AlGaZn [F-43m] by SevenNet-0 (machine-learned potential) => longitudinal wave speed cL in a polycrystal 3.915 km/s, aggregate shear-wave velocity VS 1.544 km/s, Debye temperature from elastic constants 198.3 K
Ta2VMnCo2 [C2/m] by DFT (PBEsol) => longitudinal wave speed cL in a polycrystal 5.627 km/s, aggregate shear-wave velocity VS 2.978 km/s, Debye temperature from elastic constants 422.6 K
In6Ga2PNAs6 [P1] by PET-MAD-S 1.6 (machine-learned potential) => longitudinal wave speed cL in a polycrystal 4.366 km/s, aggregate shear-wave velocity VS 2.382 km/s, Debye temperature from elastic constants 271.4 K
KRb3Po2 [P-4m2] by DFT (PBEsol) => longitudinal wave speed cL in a polycrystal 2.217 km/s, aggregate shear-wave velocity VS 1.173 km/s, Debye temperature from elastic constants 104.7 K
Au3Ge [Imm2] by DFT (r2SCAN) => longitudinal wave speed cL in a polycrystal 2.805 km/s, aggregate shear-wave velocity VS 1.064 km/s, Debye temperature from elastic constants 135.8 K
In5BeO8 [F-43m] by MACE-MPA-0 (machine-learned potential) => longitudinal wave speed cL in a polycrystal 5.206 km/s, aggregate shear-wave velocity VS 2.650 km/s, Debye temperature from elastic constants 376.4 K
AgCuMgI4 [I-4] by PBEsol+D3(BJ) => longitudinal wave speed cL in a polycrystal 2.676 km/s, aggregate shear-wave velocity VS 1.226 km/s, Debye temperature from elastic constants 130.3 K
WTiSi4 [F222] by DFT (PBEsol) => longitudinal wave speed cL in a polycrystal 7.221 km/s, aggregate shear-wave velocity VS 4.370 km/s, Debye temperature from elastic constants 603.5 K
IrCoGe2 [P4/mmm] by DFT (PBEsol) => longitudinal wave speed cL in a polycrystal 4.504 km/s, aggregate shear-wave velocity VS 1.823 km/s, Debye temperature from elastic constants 260.2 K
MoBaS3 [Pm-3m] by PET-MAD-S 1.6 (machine-learned potential) => longitudinal wave speed cL in a polycrystal 5.461 km/s, aggregate shear-wave velocity VS 2.896 km/s, Debye temperature from elastic constants 345.4 K